Computed values

NiAs-type magnesium sulfide by MS1 -> energy relative to the zinc blende structure 37.22 meV/atom